Simulation summary

RhNb2O7 (P21/c); PET-OMat, harmonic, at constant volume, on a structure that the potential relaxed and DFT didn't; harmonic heat capacity at 298 K by a learned potential: 189 J/(mol K)
Cr3GeB4 (P-6m2); a learned potential, harmonic, at constant volume, without any electrons' part, on a structure that the potential relaxed and DFT didn't; harmonic heat capacity at 298 K by a learned potential: 136.0 J/(mol K)
YFeSc2O6 (Pc); PET-OMat, harmonic, at constant volume, on a structure that the potential relaxed and DFT didn't; harmonic heat capacity at 298 K by a learned potential: 198 J/(mol K)
Zr3Ti2TaO (Fd-3m), element: Ta; a learned potential, harmonic, at constant volume, without any electrons' part, on a structure that the potential relaxed and DFT didn't; harmonic heat capacity at 298 K by a learned potential: 161.0 J/(mol K)
LiAlHO (Cm); PET-MAD, harmonic, at constant volume, on a structure that the potential relaxed and DFT didn't; harmonic heat capacity at 298 K by a learned potential: 60.4 J/(mol K)
Na3Li2Cu3Ti4O12 (C2/m); a learned potential, harmonic, at constant volume, without any electrons' part, on a structure that the potential relaxed and DFT didn't; harmonic heat capacity at 298 K by a learned potential: 461 J/(mol K)
Fe3CoGa (R-3m); a learned potential, harmonic, at constant volume, without any electrons' part, on a structure that the potential relaxed and DFT didn't; harmonic heat capacity at 298 K by a learned potential: 114.0 J/(mol K)
Ca2Mn3O8 (C2/m); a learned potential, harmonic, at constant volume, without any electrons' part, on a structure that the potential relaxed and DFT didn't; harmonic heat capacity at 298 K by a learned potential: 235 J/(mol K)